Simulation summary

Calculations on Zn2PdSr [R-3m, #166] with r²SCAN yield a reflectance at 450 nm of 48 %, a reflectance at 550 nm of 63 %, a reflectance at 633 nm of 70 % and a reflectance at 650 nm of 71 %. Calculations on Bi2Ca [I41/amd, #141] with r2SCAN+rVV10 yield a reflectance at 450 nm of 56 %, a reflectance at 550 nm of 62 %, a reflectance at 633 nm of 64 % and a reflectance at 650 nm of 63 %. With r²SCAN, we obtain for La2AgAu3In4 [P-4m2] a reflectance at 450 nm of 45 %, a reflectance at 550 nm of 51 %, a reflectance at 633 nm of 59 % and a reflectance at 650 nm of 59 %. With r²SCAN, we obtain for Mn4WTa [F-43m, #216] a reflectance at 450 nm of 57 %, a reflectance at 550 nm of 61 %, a reflectance at 633 nm of 62 % and a reflectance at 650 nm of 62 %. With r²SCAN, we obtain for Y5RhPt2 [Pbam] a reflectance at 450 nm of 33 %, a reflectance at 550 nm of 53 %, a reflectance at 633 nm of 56 % and a reflectance at 650 nm of 56 %. With r²SCAN, we obtain for MgPdPt2 [P4/mmm] a reflectance at 450 nm of 64 %, a reflectance at 550 nm of 62 %, a reflectance at 633 nm of 64 % and a reflectance at 650 nm of 65 %. Calculations on RhV3 [Cmcm, #63] with r²SCAN yield a reflectance at 450 nm of 59 %, a reflectance at 550 nm of 62 %, a reflectance at 633 nm of 67 % and a reflectance at 650 nm of 67 %. With r²SCAN, we obtain for CuPtYSi2 [P4/nmm, #129] a reflectance at 450 nm of 42 %, a reflectance at 550 nm of 44 %, a reflectance at 633 nm of 47 % and a reflectance at 650 nm of 47 %. Calculations on ordered RhSn0.5Ge0.5 [Pmmn, #59] with r²SCAN yield a reflectance at 450 nm of 48 %, a reflectance at 550 nm of 53 %, a reflectance at 633 nm of 56 % and a reflectance at 650 nm of 56 %. With r²SCAN, we obtain for Y4CSe3 [I4/mmm, #139] a reflectance at 450 nm of 21 %, a reflectance at 550 nm of 22 %, a reflectance at 633 nm of 18 % and a reflectance at 650 nm of 15 %. With r²SCAN, we obtain for Sc8SiAs3Te4 [R-3m, #166] a reflectance at 450 nm of 35 %, a reflectance at 550 nm of 35 %, a reflectance at 633 nm of 38 % and a reflectance at 650 nm of 38 %. With r²SCAN, we obtain for AuNi3La2Si4 [P-4m2, #115] a reflectance at 450 nm of 44 %, a reflectance at 550 nm of 45 %, a reflectance at 633 nm of 46 % and a reflectance at 650 nm of 47 %.